Computed values

| formula | space group | functional | avg. Bader charge (Sr) [e] | avg. Bader charge (La) [e] | avg. Bader charge (Mn) [e] | avg. Bader charge (O) [e] |
|---|---|---|---|---|---|---|
| Sr₂LaMn₂O₇ | I4mm, #107 | r2SCAN+U | 1.61 | 2.11 | 1.89 | -1.30 |